Computed values

With PBEsol+DMFT at 600 K with a fixed double counting, we obtain for ThFeSi3 in I4mm, no. 107 (double counting: fixed, bands: pbesol, kelvin: 600) a minimum of the magnetic-ion character at the VBM and at the CBM (DMFT, 0 if gapless or if the gap is set by a wide band) of 0.00 %.